Crystal & Space group & Functional & Single-crystal elastic constant C13 [GPa] & Single-crystal elastic constant C33 [GPa] & Single-crystal elastic constant C44 [GPa] & Hill-averaged Poisson ratio & Longitudinal wave speed c$_L$ in a polycrystal [km s⁻¹] & v$_t$ (polycrystal) [km s⁻¹] \\
\hline
BaCaOSe & P63mc & BEEF-vdW & 31.44 & 58.71 & 21.78 & 0.313 & 4.017 & 2.095 \\